{"formula": "trigonal Ca2Al2Se5", "sg": "P-3m1", "xc": "PET-MAD-S 1.6+D3(BJ) (machine-learned potential)", "unit cell volume (Z = 1) [Å³]": 230.3}
{"formula": "triclinic In2SiS2Se", "sg": "P-1", "xc": "rVV10", "unit cell volume (12 atoms) [Å³]": 324.3}
{"formula": "Cd4SSe2Te", "sg": "P3m1", "xc": "DFT-PBE", "conventional cell volume [Å³]": 243.1, "number of formula units Z": 1}
{"formula": "trigonal Tl2TeO6", "sg": "P321", "xc": "DFT (r2SCAN)", "volume of the unit cell [Å³]": 362.9, "number of formula units Z": 3, "volume per atom [Å³]": 13.44}
{"formula": "ScRh3", "sg": "Pm-3m", "xc": "rev-vdW-DF2", "unit cell volume [Å³]": 59.28, "number of atoms in the cell": 4, "volume per atom [Å³]": 14.82}
{"formula": "orthorhombic Y3Co2", "sg": "Pnnm", "xc": "r2SCAN+rVV10", "unit cell volume (20 atoms) [Å³]": 456.8}
{"formula": "Cs2MoO2S2", "sg": "C2/c", "xc": "PET-MAD-S 1.6 (machine-learned potential)", "unit cell volume [Å³]": 808.4, "number of atoms in the cell": 28, "volume per atom [Å³]": 28.87}
{"formula": "orthorhombic VIrRhCo", "sg": "Pmmm", "xc": "DFT (r2SCAN)", "unit cell volume [Å³]": 50.63, "number of atoms in the cell": 4}
{"formula": "hexagonal CrGa2", "sg": "P6/mmm", "xc": "PET-OMat-S (machine-learned potential)", "unit cell volume (Z = 1) [Å³]": 44.93}
{"formula": "monoclinic La2YZr2Si4", "sg": "P2_1/c", "xc": "DFT (r2SCAN)", "cell volume (18 atoms) [Å³]": 408.1}
{"formula": "tetragonal Y2IrIn", "sg": "P4/mmm", "xc": "SevenNet-0 (machine-learned potential)", "remark": "doubtful: it relaxed to a cell whose proportions differ from the given one's by over 8%", "unit cell volume (Z = 1) [Å³]": 96.84}
{"formula": "orthorhombic La4Cd2Zn2Sb3PO4", "sg": "Fmm2", "xc": "DFT-PBEsol", "conventional cell volume [Å³]": 1327, "number of atoms in the cell": 64}
{"formula": "trigonal SrLaCd2Ge2", "sg": "P-3m1", "xc": "DFT (r2SCAN)", "volume of the unit cell [Å³]": 159.3, "number of atoms in the cell": 6}
{"formula": "monoclinic Sr2In3Sn2", "sg": "C2/m", "xc": "DFT (r2SCAN)", "unit cell volume (14 atoms) [Å³]": 425.3}
{"formula": "Zr6N7", "sg": "Cmcm", "xc": "DFT (r2SCAN)", "volume of the unit cell [Å³]": 634.4, "number of formula units Z": 4}
{"formula": "rhombohedral InSb3", "sg": "R-3m", "xc": "r2SCAN+rVV10", "unit cell volume (hexagonal axes, Z = 6) [Å³]": 702.5}
{"formula": "Rb3NpF7", "sg": "Cm", "xc": "r2SCAN+U", "unit cell volume (22 atoms) [Å³]": 471.2}
{"formula": "M'-YTaO4", "xc": "DFT (LDA)", "unit cell volume (12 atoms) [Å³]": 140.9}
{"formula": "rhombohedral AcTlSe2", "sg": "R-3m", "xc": "DFT-PBEsol", "cell volume (hexagonal axes, 12 atoms) [Å³]": 394.8, "volume per atom [Å³]": 32.90}
{"formula": "tetragonal AuPdCuSn", "sg": "I-4m2", "xc": "rev-vdW-DF2", "remark": "doubtful: it relaxed to a cell whose proportions differ from the given one's by over 8%", "conventional cell volume (8 atoms) [Å³]": 135.7}
{"formula": "zircon LuVO4", "xc": "DFT (r2SCAN)", "conventional cell volume (24 atoms) [Å³]": 305.9}
{"formula": "orthorhombic Mg3PbSe2Te2", "sg": "Fmm2", "xc": "PET-OMat-S (machine-learned potential)", "conventional cell volume [Å³]": 1068, "number of formula units Z": 4, "volume per atom [Å³]": 33.37}
{"formula": "ZnI2", "sg": "P-3m1", "xc": "PET-MAD-S 1.6+D3(BJ) (machine-learned potential)", "unit cell volume (3 atoms) [Å³]": 94.57}
{"formula": "LaRh3Si2", "sg": "Imma", "xc": "DFT (r2SCAN)", "unit cell volume [Å³]": 394.1, "number of atoms in the cell": 24}